First-principles data

At the HSE06 level, BeRh2O4 in Pnma shows a unit cell volume of 266.8 Å³ and a number of atoms in the cell of 28.

At the r2SCAN level, ZrHfLiN3 in R-3m shows a conventional cell volume (hexagonal axes, 36 atoms) of 408.2 Å³.

According to LDA, CuZn in Fd-3m has a unit cell volume (16 atoms) of 189.2 Å³.

According to GFN1-xTB (tight binding), Al4GaPAs4 in Imm2 has a unit-cell volume (20 atoms) of 439.9 Å³.

At the r2SCAN level, CdBe2O3 in Cmc21 shows a volume of the unit cell (24 atoms) of 216.7 Å³.

According to HSEsol, tolbachite (CuCl2) has a unit cell volume (6 atoms) of 138.7 Å³.

At the MS-PBEl level, CuPdLa2 in P4/mmm shows a unit-cell volume (4 atoms) of 97.36 Å³ and a volume per atom of 24.34 Å³.

At the PET-OMat-S (machine-learned potential) level, Zr7TiSi4 in Amm2 shows a volume of the conventional unit cell of 456.7 Å³ and a number of formula units Z of 2.

According to r2SCAN, rock-salt BaS in Fm-3m has a conventional cell volume of 267.5 Å³ and a number of formula units Z of 4.

According to SevenNet-0 (machine-learned potential), Sc3AsS2 in Immm has a unit-cell volume of 226.2 Å³, a number of formula units Z of 2 and a volume per atom of 18.85 Å³.

At the r2SCAN level, HgSiSe in Pmn21 shows a unit cell volume (6 atoms) of 152.5 Å³.

According to r2SCAN+U, NiCu2GeO5 in C2/m has a conventional cell volume of 423.4 Å³ and a number of formula units Z of 4.

According to r2SCAN, CdNa4P2 in R-3m has a unit cell volume (hexagonal axes) of 552.1 Å³ and a number of formula units Z of 3.

At the PBE+D3(BJ) level, nevskite (BiSe) in P-3m1 shows a volume of the unit cell of 349.4 Å³ and a number of atoms in the cell of 12.

At the PBE level, TiCdNSb in P3m1 shows a volume of the unit cell (4 atoms) of 93.51 Å³.

At the r2SCAN level, InRbI4O12 in C2 shows a unit cell volume of 619.6 Å³, a number of atoms in the cell of 36 and a volume per atom of 17.21 Å³.

According to vdW-DF-cx, YLaSrF8 in C2 has a unit cell volume (22 atoms) of 311.2 Å³.

According to PBEsol, AlHf2 in I4/mmm has a cell volume V (6 atoms) of 118.1 Å³.

According to PBEsol, WNbTiN3 in Pm has a cell volume of 120.3 Å³ and a number of atoms in the cell of 12.

At the PBEsol level, Si5Ge3 in P-43m shows a volume of the unit cell of 168.8 Å³ and a number of formula units Z of 1.

According to PBE+U, AlCrCd2O5 in Ima2 has a unit cell volume of 433.4 Å³, a number of atoms in the cell of 36 and a volume per atom of 12.04 Å³.

At the r2SCAN level, ScFe2MoN in P4/mmm (remark: not the ground state) shows a unit cell volume (5 atoms) of 64.06 Å³ and a volume per atom of 12.81 Å³.

According to MACE-MPA-0 (machine-learned potential), SnGe4CSi14 in P1 has a unit cell volume (Z = 1) of 409.3 Å³.

At the rev-vdW-DF2 level, PaTe3 in P21/m shows a volume of the conventional unit cell of 254.0 Å³ and a number of atoms in the cell of 8.

At the SCAN level, rhombohedral perovskite NbKO3 shows a volume of the conventional unit cell (hexagonal axes) of 193.8 Å³, a number of formula units Z of 3 and a volume per atom of 12.92 Å³.

According to PBE, GaNbSr2O6 in Fm-3m has a cell volume (40 atoms) of 505.8 Å³.

At the MACE-MPA-0 (machine-learned potential) level, Ga2SbAs in Pmn21 shows a unit cell volume of 229.8 Å³ and a number of formula units Z of 2.

At the PET-OMAD-S (machine-learned potential) level, AlBN2 in P3m1 shows a cell volume V of 32.87 Å³ and a number of atoms in the cell of 4.

According to r2SCAN+D3(BJ), SnZr2SSe5 in P3m1 has a unit cell volume of 227.9 Å³ and a number of formula units Z of 1.

At the r2SCAN+D3(BJ)-ATM level, Zn2PdTa2Zr in I4mm shows a volume of the unit cell of 399.9 Å³, a number of atoms in the cell of 24 and a volume per atom of 16.66 Å³.

At the MACE-MPA-0 (machine-learned potential) level, La2Bi in I4/mmm shows a volume of the unit cell (Z = 4) of 413.1 Å³.

According to r2SCAN, Y3O4Br in P4/mmm has a unit cell volume of 137.8 Å³, a number of atoms in the cell of 8 and a volume per atom of 17.22 Å³.